DFT results

We ran r²SCAN+U on Ca2Co3O8 [P-1] (at 300 K) and found that its phonon frequency below which 50% of the heat is carried is 89 cm-1 and its phonon frequency below which 90% of the heat is carried is 215 cm-1.
When CuGaGeTe4 [I-4] (at 600 K) is calculated with r²SCAN+rVV10, the phonon frequency below which 50% of the heat is carried is 34 cm-1 and the phonon frequency below which 90% of the heat is carried is 68 cm-1.
We ran r²SCAN+U on paramontroseite VO2 (at 600 K) and found that its phonon frequency below which 50% of the heat is carried is 87 cm-1 and its phonon frequency below which 90% of the heat is carried is 266 cm-1.
When monoclinic Gd2Si2O7 [C2/m] (at 300 K) is calculated with r2SCAN meta-GGA, the phonon frequency below which 50% of the heat is carried is 60 cm-1 and the phonon frequency below which 90% of the heat is carried is 199 cm-1.
When triclinic RbPtS2O8 [P-1] (at 600 K) is calculated with r2SCAN meta-GGA, the phonon frequency below which 50% of the heat is carried is 48 cm-1 and the phonon frequency below which 90% of the heat is carried is 536 cm-1.
When monoclinic BeLuRbF6 [P2_1/m] (at 600 K) is calculated with r2SCAN meta-GGA, the phonon frequency below which 50% of the heat is carried is 46 cm-1 and the phonon frequency below which 90% of the heat is carried is 246 cm-1.
We ran r2SCAN meta-GGA on hexagonal AlB2 [P6/mmm] (at 300 K) and found that its phonon frequency below which 50% of the heat is carried is 261 cm-1 and its phonon frequency below which 90% of the heat is carried is 575 cm-1.
When monoclinic Ba2NiB2O6 [C2/m] (at 300 K) is calculated with r²SCAN+U, the phonon frequency below which 50% of the heat is carried is 61 cm-1 and the phonon frequency below which 90% of the heat is carried is 199 cm-1.
We ran r²SCAN+rVV10 on MgGa2Se4 [I-4] (at 300 K) and found that its phonon frequency below which 50% of the heat is carried is 40 cm-1 and its phonon frequency below which 90% of the heat is carried is 89 cm-1.
When Ba3SrF8 [I4/mmm] (at 300 K) is calculated with r2SCAN meta-GGA, the phonon frequency below which 50% of the heat is carried is 45 cm-1 and the phonon frequency below which 90% of the heat is carried is 120 cm-1.
We ran r2SCAN meta-GGA on tetragonal Zn2SiS4 [I-42m] (at 300 K) and found that its phonon frequency below which 50% of the heat is carried is 48 cm-1 and its phonon frequency below which 90% of the heat is carried is 79 cm-1.
When SrMgNi(PO4)2 [P-1] (at 300 K) is calculated with r²SCAN+U, the phonon frequency below which 50% of the heat is carried is 60 cm-1 and the phonon frequency below which 90% of the heat is carried is 168 cm-1.